First-principles data

r2SCAN+U predicts that Mn₃O₄Zn in I-42m, #121 has a net magnetic moment of 0.00 μB/atom. r2SCAN+SOC gives holes in Se2S in P21 a Seebeck coefficient at 300 K (doping 1e+18 per cm³) of 496 μV/K, a Seebeck coefficient at 300 K (doping 1e+19 per cm³) of 301 μV/K, a Seebeck coefficient at 300 K (doping 1e+20 per cm³) of 132 μV/K and a Seebeck coefficient at 300 K (doping 1e+21 per cm³) of 61 μV/K. r²SCAN predicts that HfZr9Al2 in P4/mmm has an interband ε2 (3 eV) of 16 and an interband ε2 (5 eV) of 7.4. r²SCAN gives AgAlCa in Imma, #74 (remark: metallic, and in good metals electrons carry most of the heat) a bulk over shear modulus of 1.65, a longitudinal sound speed of 5.01 km/s, a transverse sound speed of 2.90 km/s, a mean sound speed of 3.22 km/s, a Debye temperature of 347 K and a minimum lattice thermal conductivity of 0.79 W/(m K). r²SCAN gives AlCrO₈Pt₂ in Immm, #71 (600 K) (remark: metallic, and in good metals electrons carry most of the heat; the lattice part leaves out scattering by electrons, so may be too high) a lattice thermal conductivity (a) of 30 W/(m K), a lattice thermal conductivity (b) of 17 W/(m K) and a lattice thermal conductivity (c) of 12 W/(m K). r²SCAN predicts that Hg₂MgTe₄Zn in Pmm2, #25 (using the CdHg₂ZnTe₄ cell parameters) has a lowest optical phonon at the zone centre (negative if imaginary) of 23.43 cm⁻¹. Stillinger-Weber (force field) gives Hg₇S₃Te₄ in R3m, #160 (remark: without LO-TO splitting) a highest zone-center phonon frequency of 326 cm-1. r2SCAN+rVV10 shifted to the HSE06 gap gives Cl₆CsNaSb in P312, #149 a refractive index at 589 nm (across c) of 1.80 and a refractive index at 589 nm (along c) of 1.78.